DFT results

Within r2SCAN+U, MoNiCa2O6 in P21/c is found to have a magnetic moment of 0.0 μB per atom.

Within r2SCAN+D4, BiTbTe3 in R3m is found to have a shear modulus of 18 GPa and a Young's modulus of 44 GPa.

Fe3P6O20 in C2221 was studied in r2SCAN+U, where its effective density of valence states at 300 K equals 2.6e+20 per cm³, its distance to the next valence band of its spin equals 0.00 eV and its distance to the valence top of the other spin equals 0.05 eV.

Within r2SCAN+U, Mg3MnO4 in I4/mmm is found to have a bulk over shear modulus of 1.47, a longitudinal sound speed of 8.74 km/s, a transverse sound speed of 5.22 km/s, a mean sound speed of 5.78 km/s, a Debye temperature of 804 K and a minimum lattice thermal conductivity of 2.3 W/(m K).

Ti2MnSe6 in C2/m was studied in r2SCAN+rVV10, where its elastic constant (C11) equals 35.5 GPa, its elastic constant (C12) equals 20.4 GPa, its elastic constant (C13) equals 24.4 GPa, its elastic constant (C22) equals 112 GPa, its elastic constant (C23) equals 21.3 GPa and its elastic constant (C33) equals 87.7 GPa.

A (0001)-oriented surface of ErKTe2 in R-3m (terminated by half a plane of K over Te) was studied in r2SCAN+rVV10, where its tensile surface stress averaged over directions equals -0.1 N/m.

Within r2SCAN, SnIrPa in F-43m is found to have an electron effective mass of 1.30 electron masses.

Within r2SCAN, Sc2Ru3Al in P63/mmc is found to have a mean Bader basin volume (Sc) of 11.1 Å³, a mean Bader basin volume (Ru) of 22.7 Å³ and a mean Bader basin volume (Al) of 8.2 Å³.